Simulation summary

DFT (r2SCAN) predicts that the (213) surface of LiPa3O8 (space group I4/mmm) has an E<sub>surf</sub> of 0.94 J m-2.
DFT (r2SCAN) predicts that the (112) surface of RhPdAl2 (space group Pmma) has an E<sub>surf</sub> of 1.56 J m-2.
DFT (LDA) predicts that the PdNiP(100) surface (space group P4/nmm) (14.3 Å slab) (remark: doubtful: it includes the strain energy of another functional's geometry) has an E<sub>surf</sub> of 1.12 J m-2.
DFT (r2SCAN) predicts that the Hf<sub>3</sub>Zr<sub>3</sub>N<sub>8</sub>(011) surface (space group Pmmn) has an E<sub>surf</sub> of 1.91 J m-2.
DFT (r2SCAN) gives the (010) surface of ReCd11As24 (space group C222) an E<sub>surf</sub> of 0.58 J m-2.
DFT (r2SCAN) gives the PdBi(10-12) surface (space group P6<sub>3</sub>/mmc) an E<sub>surf</sub> of 0.76 J m-2.
DFT (PBEsol) predicts that the Pt<sub>3</sub>Pd(0001) surface (space group P6<sub>3</sub>/mmc) (9.3 Å slab) has an E<sub>surf</sub> of 1.61 J m-2.
DFT (PBEsol) gives the Ba<sub>2</sub>Pt<sub>4</sub>InSn(10-10) surface (space group P-3m1) (12.0 Å slab) an E<sub>surf</sub> of 1.26 J m-2.
HSE12 gives the β-SrHN(010) surface (5.8 Å slab) (remark: doubtful: it includes the strain energy of another functional's geometry) an E<sub>surf</sub> of 0.90 J m-2.
DFT (r2SCAN) gives the (110) surface of Ca2BeSb2 (space group I-42d) an E<sub>surf</sub> of 0.76 J m-2.
DFT (r2SCAN) gives the Ca<sub>3</sub>In<sub>3</sub>Sn<sub>2</sub>(110) surface (space group Cmcm) (8.7 Å slab) an E<sub>surf</sub> of 0.75 J m-2.
DFT (r2SCAN) gives Rh3DyB2(11-21) surface (space group No. 191) (top layer a half layer of Rh, then DyRh2B2) an E<sub>surf</sub> of 1.93 J m-2.
DFT (r2SCAN) gives the KNa<sub>2</sub>BN<sub>2</sub>(100) surface (space group I4/mmm) (KNa<sub>2</sub>BN<sub>2</sub>-terminated, with KNa<sub>2</sub>BN<sub>2</sub> beneath) an E<sub>surf</sub> of 0.60 J m-2.
r²SCAN+rVV10 predicts that the (001) surface of Cs2Cd3S4 (space group Ccce) has an E<sub>surf</sub> of 0.44 J m-2.
DFT (r2SCAN) predicts that the Ca<sub>4</sub>AuSn<sub>3</sub>(110) surface (space group P4/mmm) (Ca<sub>4</sub>AuSn<sub>3</sub>-terminated, with Ca<sub>4</sub>AuSn<sub>3</sub> beneath) has an E<sub>surf</sub> of 0.59 J m-2.
r²SCAN+rVV10 predicts that the BaVO<sub>3</sub>Cl(100) surface (space group Pnma) has an E<sub>surf</sub> of 0.65 J m-2.